Computed values

GaAl2Bi3 (P3m1) by PBEsol => volume of the conventional unit cell 191.5 Å³, number of formula units Z 1
Pt3Cu4 (C2/m) by r2SCAN => unit cell volume (Z = 2) 185.3 Å³